First-principles data

Calculations on Ga4P2AsSb in I-4 with LDA yield a unit-cell volume of 351.9 Å³, a number of formula units Z of 2 and a volume per atom of 21.99 Å³.
Calculations on Na2Y3Au4 in I4/mmm with r²SCAN+rVV10 yield a conventional cell volume (Z = 2) of 425.5 Å³.
Calculations on Sr2ZrNbO6 in Fm-3m with PBEsol yield a unit-cell volume (Z = 4) of 540.5 Å³.
With PBEsol, we obtain for spinel Y2CdS4 a volume of the conventional unit cell of 1381 Å³ and a number of formula units Z of 8.
With r2SCAN, we obtain for Rh2PdPt in P4mm a unit-cell volume (Z = 1) of 57.64 Å³.
Calculations on Cu3Au-type Ni3Mn with MEAM (force field) yield a volume of the unit cell (Z = 1) of 45.16 Å³ and a volume per atom of 11.29 Å³.
With PET-OMAD-S (machine-learned potential), we obtain for Rb2PdC2 in P-3m1 a volume of the unit cell of 128.9 Å³ and a number of atoms in the cell of 5.
Calculations on Cu2ZnSiSe4 in I-42m with HSE06+D3 yield a conventional cell volume (Z = 2) of 328.2 Å³.
With r2SCAN, we obtain for Ni3PtSi4 in P2_1/m a unit-cell volume of 203.5 Å³ and a number of formula units Z of 2.
Calculations on V2Co in I4/mmm with r2SCAN yield a unit-cell volume (Z = 2) of 74.52 Å³.
Calculations on SrCuBi in P4/nmm with MS-B86bl yield a cell volume of 165.7 Å³ and a number of atoms in the cell of 6.
With r²SCAN+U, we obtain for Mn2WO5 in C2/m a volume of the unit cell (Z = 4) of 413.1 Å³.
Calculations on CrNb5O6 in I4/mmm with r2SCAN yield a unit cell volume of 290.4 Å³, a number of atoms in the cell of 24 and a volume per atom of 12.10 Å³.
With r²SCAN+rVV10, we obtain for Cu2ZnGeTe4 in I-42m a unit-cell volume of 428.2 Å³ and a number of atoms in the cell of 16.
With PBEsol, we obtain for NbMoAs2 in P-6m2 a cell volume of 65.30 Å³, a number of formula units Z of 1 and a volume per atom of 16.33 Å³.
Calculations on Rh2NiInC in P4/mmm with PET-OMat-S (machine-learned potential) yield a conventional cell volume (Z = 1) of 65.92 Å³ and a volume per atom of 13.18 Å³.
Calculations on Zr8Ir5RhCo2 in Cm with r2SCAN yield a volume of the unit cell of 569.8 Å³, a number of atoms in the cell of 32 and a volume per atom of 17.81 Å³.
Calculations on TlLaF4 in P4/mmm with r2SCAN yield a unit cell volume of 109.9 Å³, a number of atoms in the cell of 6 and a volume per atom of 18.32 Å³.
Calculations on MgCdZnSe3 in Cm with HISS yield a conventional cell volume (12 atoms) of 308.1 Å³.
With r2SCAN, we obtain for InGa3Sb3As in Cm a cell volume V of 461.0 Å³, a number of formula units Z of 2 and a volume per atom of 28.81 Å³.
With PBE+U, we obtain for Ba3CaMn4F16 in Cm a unit cell volume of 777.1 Å³ and a number of formula units Z of 2.
Calculations on Ag5InSnSb in Pmm2 with PBEsol yield a cell volume V of 155.0 Å³ and a number of atoms in the cell of 8.
With MACE-MPA-0 (machine-learned potential), we obtain for Na3AuSe2 in R-3c a conventional cell volume (hexagonal axes, Z = 6) of 958.9 Å³ and a volume per atom of 26.64 Å³.
Calculations on MgRuAl in Pmmm with r²SCAN-L yield a cell volume V of 54.71 Å³ and a number of atoms in the cell of 3.